| formula | space group | case | functional | surface energy per unit area [J/m²] |
|---|---|---|---|---|
| (001) Gd3RuO7 surface | Cmcm | top layer half a plane of O, then half a plane of GdRu, half a plane of O and Gd2O3 | DFT-r2SCAN | 1.32 |